{"compound": "Hg₂O₂HBr", "space_group": "Cmmm", "method": "r2SCAN", "shortest O–H distance [angstrom]": 1.18, "shortest Hg–O distance [angstrom]": 2.00, "shortest Hg–Br distance [angstrom]": 3.38}
{"compound": "BiIn₂LaTe₄", "space_group": "P2/m", "system": "+2.4% biaxial strain in the (001) plane", "method": "HSE06", "theoretical bandgap [eV]": 0.0}
{"compound": "SrZr2O5", "space_group": "Cmmm", "method": "r2SCAN", "theoretical bandgap [eV]": 3.4}
{"compound": "AlGaAg₂Se₄", "space_group": "I4̄", "method": "r²SCAN and r²SCAN+rVV10", "maximum Pockels coefficient r_max [pm/V]": 3.58, "maximum electro-optic figure of merit n³r [pm/V]": 64.2, "maximum electro-optic figure of merit n³r/ε (ε along the field) [pm/V]": 6.89}
{"compound": "Al₁₈Ni₃Co₅", "space_group": "Cm", "method": "r2SCAN", "bulk elastic modulus [GPa]": 140}
{"compound": "ZrIr2Zn", "space_group": "P4/mmm", "method": "r2SCAN", "average volume per atom [A^3/atom]": 16}
{"compound": "ZnLa₂BaO₅", "space_group": "I4/mcm", "method": "HSE06", "high-frequency relative permittivity": 4.16, "lowest optical phonon frequency at Γ [cm^-1]": 62, "maximum zone-center phonon frequency with LO-TO splitting [cm^-1]": 636}
{"compound": "alpha-NaFeO2-type HfSrN₂", "space_group": "R3̄m", "system": "p-type carriers", "method": "r²SCAN+SOC", "remark": "The undoped crystal's own electrons and holes change the coefficient by 10 μV/K or more up to 10¹⁸ per cm³ at 600 K and up to 10¹⁹ at 900 K, and the second set's often at heavier doping and lower temperature too. Those values, of which some even have their sign reversed, hang on the gap, and on giving electrons and holes the same relaxation time. r2SCAN usually makes a gap too narrow. HSE06 gives these bands a gap of 1.13 eV", "max. power factor/τ (T = 300 K) [×10¹⁰ W/(m K² s)]": 6.5, "max. power factor/τ (T = 600 K) [×10¹⁰ W/(m K² s)]": 30, "max. power factor/τ (T = 900 K) [×10¹⁰ W/(m K² s)]": 64}
{"compound": "VAcCeN₄", "space_group": "Cmcm", "method": "r2SCAN", "shortest V–N distance [angstrom]": 1.77, "shortest Ce–N distance [angstrom]": 2.11, "shortest Ac–N distance [angstrom]": 2.67}
{"compound": "RuScP", "space_group": "P6̄2m", "system": "p-type carriers", "method": "r²SCAN+SOC", "remark": "The undoped crystal's own electrons and holes change the coefficient by 10 μV/K or more up to 10²¹ per cm³ at 300 K, up to 10²¹ at 600 K and up to 10²¹ at 900 K, and the second set's often at heavier doping and lower temperature too. Those values, of which some even have their sign reversed, hang on the overlap, and on giving electrons and holes the same relaxation time. r2SCAN can close a real gap. HSE06 gives these bands no gap", "thermopower S with 1e+18 carriers/cm³ at 600 K [μV/K]": -1, "thermopower S with 1e+19 carriers/cm³ at 600 K [μV/K]": -1, "thermopower S with 1e+20 carriers/cm³ at 600 K [μV/K]": -1, "thermopower S with 1e+21 carriers/cm³ at 600 K [μV/K]": -3}
{"compound": "AlLaBaO₄", "space_group": "I4mm", "method": "ωB97X", "theoretical bandgap [eV]": 9.3}
{"compound": "Ni3CuAl4", "space_group": "P4/mmm", "method": "r2SCAN", "average volume per atom [A^3/atom]": 12}
{"compound": "CsBiF6", "space_group": "R-3", "method": "r2SCAN", "bulk elastic modulus [GPa]": 14}
{"compound": "HfMg₄SiO₈", "space_group": "F4̄3m", "method": "PBEsol", "theoretical minimum vertical band gap [eV]": 4.305}
{"compound": "Pd₁₂RhMn₃", "space_group": "P4/mmm", "method": "r²SCAN+SOC", "magnetocrystalline anisotropy energy per unit volume [MJ/m³]": 0.31, "magnetic anisotropy energy (MAE) [meV per magnetic atom]": 0.12, "magnetic polarization J (spin only) [T]": 0.86}
{"compound": "Fe₃Mn", "space_group": "P6₃/mmc", "system": "neutral V_Mn, site 2c at 1/3 2/3 0.25, Mn-rich", "method": "r2SCAN", "E_form [eV]": 1.7}
{"compound": "HfAl₂Sr₂O₇", "space_group": "P4̄2₁m", "method": "r2SCAN", "ρ [g/cm³]": 4.83, "energy relative to the most stable decomposition products [meV atom⁻¹]": 105, "cohesive energy (E_coh) [eV per atom]": 6.44}
{"compound": "In6N3PAs2", "space_group": "P3m1", "system": "P3m1 order with 17% unlike pairs", "method": "PET-MAD-S 1.6 (machine-learned potential)", "average volume per atom [A^3/atom]": 21}
{"compound": "PdNi₂Zr₂", "space_group": "P4/mbm", "method": "r2SCAN", "magnitude of the Ni quadrupole coupling constant [MHz]": 30.7, "maximum nickel nuclear quadrupole resonance (NQR) frequency [MHz]": 15.4, "principal component of the electric field gradient at the palladium site [×10²¹ V/m²]": 9.89, "(Vxx − Vyy)/Vzz at the Pd site": 0.00, "magnitude of the Pd quadrupole coupling constant [MHz]": 158, "maximum palladium nuclear quadrupole resonance (NQR) frequency [MHz]": 47.3}
{"compound": "MgSc₄", "space_group": "I4/mmm", "method": "r2SCAN", "Bader volume averaged over Sc sites [Å3]": 21.9, "Bader volume averaged over Mg sites [Å3]": 28.0}
{"compound": "BaSF", "space_group": "C2/m", "method": "r2SCAN", "high-frequency relative permittivity": 3.57, "ε_ionic": 5.97, "refractive index": 1.89, "optical anisotropy Δn": 0.120, "normal-incidence reflectivity from ε∞": 0.095, "electronic polarizability volume [Å³ per formula unit]": 7.53}
{"compound": "NbHf₃O₈", "space_group": "P4̄m2", "system": "-0.75% biaxial strain in the (001) plane", "method": "rev-vdW-DF2", "average volume per atom [A^3/atom]": 11}
{"compound": "Au₅Pd₅Y₂", "space_group": "C2/m", "method": "r2SCAN", "elastic stiffness constant C46 [GPa]": -3.3}
{"compound": "BiNaCs", "space_group": "P1̄", "method": "r²SCAN+SOC", "SOC-induced valence-band spin splitting [meV]": 0.00, "linear-in-k valence-band spin-splitting parameter [eV Å]": 0.00, "conduction band spin-splitting energy [meV]": 0.00, "k-linear conduction-band spin-splitting coefficient [eV Å]": 0.00}
{"compound": "TlNa₃O₂", "space_group": "Pnma", "system": "p-type carriers", "method": "r²SCAN+SOC", "thermopower S with 1e+18 carriers/cm³ at 300 K [μV/K]": 690, "thermopower S with 1e+19 carriers/cm³ at 300 K [μV/K]": 492, "thermopower S with 1e+20 carriers/cm³ at 300 K [μV/K]": 293, "thermopower S with 1e+21 carriers/cm³ at 300 K [μV/K]": 98}
{"compound": "CuYCaTeS₂", "space_group": "Cmcm", "system": "at 300 K", "method": "r2SCAN", "median phonon mean free path for heat conduction [nm]": 26, "median speed of heat-carrying phonons [km/s]": 2.2, "median lifetime of heat-carrying phonons [ps]": 11}
{"compound": "Ag₂RhBa", "space_group": "R3m", "method": "PBEsol", "softest optical mode frequency at q = 0 (negative if unstable) [cm^-1]": 44.53, "ab-plane electron-phonon resistivity at 300 K [uOhm cm]": 9.381, "phonon contribution to the c-axis resistivity at 300 K [uOhm cm]": 53.83, "e-ph coupling constant": 0.196, "300 K electron mean free path [nm]": 12.98}
{"compound": "SnAsS₃", "space_group": "R3̄", "method": "rVV10", "E_form [eV per atom]": -0.3}
{"compound": "Ni₉FeTi₂", "space_group": "P4/mmm", "method": "EAM (force field)", "average volume per atom [A^3/atom]": 12}
{"compound": "La5RhAg2", "space_group": "Pnma", "method": "r2SCAN", "E_form [eV per atom]": -0.4}
{"compound": "C₁₃H₉NO₆", "space_group": "P1̄", "method": "r²SCAN+SOC", "r2SCAN gap with SOC [eV]": 2.29}
{"compound": "Pt₂FeSc", "space_group": "C2/m", "method": "HISS", "theoretical bandgap [eV]": 0.0}